First-principles data

InGa3Al2N3AsP2 (P1) by PBEsol → cell volume (Z = 1) 195.3 Å³